DFT results

formula, space group, functional, remark, magnetic moment per formula unit [μB]
C32H28MnO10, "P-1, No. 2", r2SCAN+rVV10, -, 0.00
Co2 Hg1 O4, "P21/m, No. 11", r2SCAN+U, -, 0.00
Ag3 H1 Pd1, "P4/mmm, No. 123", DFT-r2SCAN, -, 0.00
C2 Mo3 N2 Zr4, "I4/mmm, No. 139", DFT-r2SCAN, -, 0.00
Pd1 Sn3, "Cmce, No. 64", DFT-r2SCAN, -, 0.00
CdCl2-type NiCl2, -, DFT-PBE, other calculations of this phase find no net moment, 2.00
Co4 Fe1 Ni3, "R-3m, No. 166", DFT-r2SCAN, -, 12.27
Pd4Ag5, I4/mmm, DFT-r2SCAN, -, 0.00
Al3 Co3 Cu1 Fe1, "R-3m, No. 166", DFT-r2SCAN, -, 5.79
CsAsOF4, P21/c, r2SCAN+rVV10, -, 0.00
Cu1 K1 O2, "Cmcm, No. 63", DFT-HSE06, -, 0.00
Mg1 Mn6 Sn6, "P6/mmm, No. 191", DFT (LDA), other calculations of this phase find no net moment, 12.99
Ga3 Tb1, "Pm-3m, No. 221", DFT-r2SCAN, 4f moments left out, 0.00
Cs2 Cu9 Se5 Te2, "I4mm, No. 107", DFT-PBE, -, 0.00
Ba1 F1 Mg1 P1, "P4/nmm, No. 129", DFT-r2SCAN, -, 0.00
HfTeS, P2/m, r2SCAN+rVV10, -, 0.00
Co1 La1 Y1, "Immm, No. 71", DFT-r2SCAN, the magnetic order is undecided, 0.00
O8 Ra3 Sr1 Th2, "Cm, No. 8", DFT-r2SCAN, -, 0.00
F8 Mn1 Ni2, "P-1, No. 2", r2SCAN+rVV10, -, 3.00
Si2 Sm5 Tl1, "I4/mcm, No. 140", r2SCAN+rVV10, 4f moments left out; the magnetic order is undecided, 0.43
B1 Ta2 Te2, "P-3m1, No. 164", r2SCAN+rVV10, -, 0.00
Ti2Nb3Pd, P-1, DFT-r2SCAN, -, 0.10
Fe1 Sc8 Sn2, "Immm, No. 71", DFT-r2SCAN, -, 4.6
Gd1 H12 La1 N6, "R-3, No. 148", r2SCAN+rVV10, the magnetic order is undecided, 7.0